First-principles data

formula; space group; method; result; measured
K2MgNp3O12; P-1; r2SCAN+U; total spin magnetization with SOC 0.94 μB per formula unit; -
C36 TiCr2; P63/mmc; DFT (r2SCAN); "G 76.8 GPa; Young's modulus E 206 GPa; ν 0.34; ρ_calc 6.35 g/cm^3; inverse volume compressibility 212 GPa; universal anisotropy 0.08"; TiCr2 (C14, P63/mmc): bulk modulus 159 GPa